Simulation summary

r²SCAN+rVV10 predicts that NpPu2Rb3Se6 (C2/m) has a volume of 31.8 Å³/atom. DFT (r2SCAN) predicts that CoPtSc3 (P-1) has an electrons per atom (filled shells, Sc 3d) of 1.9, a band centre from the Fermi level (filled shells, Sc 3d) of -1.94 eV, an electrons per atom (filled shells, Co 3d) of 8.0, a band centre from the Fermi level (filled shells, Co 3d) of -1.77 eV, an electrons per atom (filled shells, Pt 5d) of 9.0 and a band centre from the Fermi level (filled shells, Pt 5d) of -3.76 eV. DFT (r2SCAN) predicts that FePd12V3 (P4/mmm) has a volume of 14.5 Å³/atom. DFT (r2SCAN) gives Co8CuZr3 (R3m) an elastic constant (C11) of 220 GPa, an elastic constant (C12) of 142 GPa, an elastic constant (C13) of 123 GPa, an elastic constant (C33) of 255 GPa, an elastic constant (C44) of 29.4 GPa and an elastic constant (C14) of -4.2 GPa.